Simulation summary

ordered ZrVSn0.5Si0.5 in P4mm was studied in r²SCAN, where its unit cell volume (6 atoms) equals 108.8 Å³. HfTaS2Se2 in Cm was studied in rVV10, where its unit cell volume equals 545.6 Å³ and its number of atoms in the cell equals 24. Within GGA-PBEsol, TiTa4NbC6 (titanium tantalum niobium carbide) in P3m1 is found to have a unit cell volume (12 atoms) of 129.7 Å³. Within PET-OMAD-S (machine-learned potential), Cd4Cu4As3P in I4mm is found to have a unit cell volume of 409.6 Å³ and a number of atoms in the cell of 24. Within r²SCAN+U, Zr8Fe8Ca12Si3CO48 in I-4 is found to have a unit cell volume (160 atoms) of 1990 Å³ and a volume per atom of 12.44 Å³. CsCl-type AlRu was studied in GGA-PBEsol, where its unit cell volume (2 atoms) equals 26.49 Å³ and its volume per atom equals 13.25 Å³. Within LDA, L12 LuAl3 in Pm-3m is found to have a unit cell volume (Z = 1) of 69.47 Å³ and a volume per atom of 17.37 Å³. KEuCr4As4 (potassium europium chromium arsenide) in P4/mmm was studied in PBE+U, where its unit cell volume (Z = 1) equals 215.7 Å³.